At the HSE06+D3(BJ) level, As₂Se₃ (#12) shows a theoretical minimum direct band gap of 1.036 eV. Measurements on As2Se3 (phase not stated) find a smallest direct gap of 2.0 eV (single crystal, 300 K, optical absorption).
At the hybrid DFT (HSE06) level, an Y-on-Zn antisite in spinel Y₂ZnSe₄ shows a (+1/0) charge transition level above the VBM of 1.04 eV and a (+1/0) charge transition level below the CBM of 0.01 eV.
At the r2SCAN+rVV10 level, rubidium scandium plutonium selenide (Rb₃Sc₂PuSe₆) (#12) shows a cell volume per atom of 28.7 Å³ per atom.
At the r2SCAN+D4 level, Tb₃NS₃ (#62) shows a bulk elastic modulus of 75 GPa.